Computed values

- CsHoCdTe₃ (Cmcm), Li incorporated on the Cd sublattice (LiCd), growth conditions most conducive to defect formation: r2SCAN+rVV10 with HSE06 band edges ΔEf(q = +1) with the Fermi energy at the VBM 1.22 eV, ΔEf(q = 0) with the Fermi energy at the VBM 0.70 eV, ΔEf(q = -1) with the Fermi energy at the VBM 0.75 eV
- ordered Ga₀.₂₅Al₀.₇₅Sb (I4̄2m), temperature: 300: Boltzmann equation in PET-MAD, on a structure that the potential relaxed and DFT didn't coherence (tunnelling) conductivity normalised to total κL at room temperature (BTE, MLIP force constants) 0.24 %, 4ph share of the total scattering rate of heat-carrying phonons at room temperature (phonon BTE with an ML potential) 20.2 %, phonon mean-free-path at a normalised accumulated thermal conductivity of 0.5 at room temperature (Peierls–Boltzmann equation, ML interatomic potential) 854.0 nm, 300 K lattice thermal conductivity (LTC) along a from the Peierls–Boltzmann equation using a machine-learned potential 33.35 W m⁻¹ K⁻¹, MLIP-BTE κl ∥ b at room temperature 33.35 W m⁻¹ K⁻¹, lattice contribution to the c-axis thermal conductivity at room temperature from Boltzmann transport theory with a machine learning potential (MLP) 32.89 W m⁻¹ K⁻¹
- K2CaZn2Te4 (C2/m): PBEsol (remark: doubtful) static dielectric constant κ 11.9
- HfNiSi (Pnma): r²SCAN R(450 nm) 45 %, R(550 nm) 51 %, R(633 nm) 54 %, R(650 nm) 55 %
- α-quartz-type iron phosphate (P3₁21), start: r²SCAN: G0W0 from r2SCAN G0W0 quasiparticle band gap (r2SCAN starting point) 4.51 eV, minimum spin-conserving direct band gap (r2SCAN+G0W0) 4.53 eV, CBM spin splitting (G0W0, r²SCAN starting point) 0.00 eV, valence band edge spin splitting (G0W0 on r2SCAN) 0.00 eV
- Hf₂Au₃Rh (P4mm): r²SCAN calculated band gap 0.00 eV
- BiZrSbO₆ (P3̄1c): HSE06 calculated minimum vertical gap between the valence and conduction bands 3.42 eV, calculated band-gap energy (incl. SOC) 3.09 eV, calculated lowest direct bandgap including spin-orbit interaction 3.09 eV
- Ba₂ZnH₆ (Fm3̄m): HSE06 calculated band gap 2.77 eV
- Ca2BiF (P21/c), Bi on F's site: r2SCAN+rVV10 with HSE06 band edges ZPL energy for hole capture by the -1 charge state 1.21 eV, structural relaxation energy after a defect of charge -1 captures a hole 0.46 eV, mean energy of the phonons coupled to hole capture by a centre of charge -1 23 meV, lower-bound Huang-Rhys factor for capture of a hole by the defect with charge -1 20.1, classical nonradiative hole-trapping barrier (defect charge -1 before capture) 0.31 eV, photoluminescence peak energy for radiative recombination of a valence-band hole with the defect in charge state -1 0.75 eV
- Pt4Cu2Ga (P1): r²SCAN calculated band gap 0.00 eV
- Cs₃Ag₂PbCl₉ (P3̄m1): r2SCAN+rVV10 number of electrons in occupied 6p states per Pb atom 1.5, number of electrons in occupied 3p states per Cl atom 5.6, chlorine 3p band centre (filled states only, Fermi level at zero) -2.49 eV
- Ni₅Rh₃ (I4̄m2): r²SCAN total magnetic moment per atom 0.94 μ_B/atom